First-principles data

At the DFT-r2SCAN level, tetragonal CdZn₃Se₄ (space group P4̄m2) shows an a-axis lattice constant of 4.073 Å and a lattice constant c of 11.65 Å.
At the rVV10 level, 2H-CrS₂ (space group P6₃/mmc) shows an a-axis lattice constant of 3.082 Å, a lattice constant c of 12.26 Å, a density of 3.825 g/cc, a ⟨dNN⟩ of 2.312 Å and a mean separation ⟨d⟩ between sulfur and its 3 closest neighbors of 2.312 Å.